Calculated properties

r2SCAN+rVV10 predicts that Fm-3m NbC(100) on P63/mmc Os(10-10) has a work of separation of 3.66 J/m², a shortest distance across of 2.04 Å and a contact potential of -1.55 eV. r2SCAN+rVV10 predicts that a film of SrTl(110) [Pm-3m] on CrB₄(101) [Pnnm] has a work of separation of 2.02 J/m², a shortest distance across of 2.49 Å and a contact potential of -2.15 eV. r2SCAN+rVV10 gives a film of ZrSiSe(001) [P4/nmm] on Sr₂GeSe₄(010) [Ama2], lattice match 2 (remark: this method failed a lab check: work of separation) a work of separation of 0.317 J/m². r2SCAN+rVV10 predicts that a film of C(0001) [P6₃/mmc] on K₂Te(111) [Fm-3m] (remark: this method failed a lab check: work of separation) has a work of separation of 0.229 J/m². r2SCAN+rVV10 predicts that a film of AlN(11-20) [P6₃mc] on ZrO₂(110) [Fm-3m], lattice match 3 has a work of separation of 2.00 J/m², a shortest distance across of 1.76 Å and an interface dipole of 1.77 eV. r2SCAN+rVV10 predicts that a film of Lu₂Si₂O₇(110) [C2/m] on Sc₂Si₂O₇(110) [C2/m] has a work of separation of 2.55 J/m², a shortest distance across of 2.10 Å and an interface dipole of -0.160 eV. r2SCAN+rVV10 gives a film of Ti₆O(10-10) [P-31c] on LuPd(110) [Pm-3m] a work of separation of 2.65 J/m², a shortest distance across of 2.48 Å and a contact potential of -0.24 eV. r2SCAN+rVV10 predicts that P4/mmm FePd(100) on Fm-3m NiSi2(110) has a work of separation of 3.38 J/m², a shortest distance across of 2.50 Å and a contact potential of -0.50 eV. r2SCAN+rVV10 gives a film of Ca₂V₂O₇(001) [P-1] on CuInS₂(110) [I-42d] a work of separation of 0.57 J/m², a shortest distance across of 2.23 Å and an interface dipole of -1.09 eV. r2SCAN+rVV10 gives a film of ThIr₅(0001) [P6/mmm] on Au(111) [Fm-3m], lattice match 2 a work of separation of 3.48 J/m², a shortest distance across of 2.81 Å and a contact potential of -0.0141 eV. r2SCAN+rVV10 predicts that Im-3m Fe(111) on P63/mmc Cd(0001) has a work of separation of 2.33 J/m², a shortest distance across of 2.65 Å and a contact potential of 0.03 eV. r2SCAN+rVV10 predicts that Ni(111) on SiO2(110) (rutile structure) (remark: this method failed a lab check: a work of adhesion's change between two substrates) has a work of separation of 1.12 J/m², a work of adhesion (at most twice the metal's surface energy) of 1.12 J/m² and a contact angle of 123 degrees. As measured, Ni on SiO2 has a work of adhesion of 1.02 J/m² (liquid metal, sessile drop).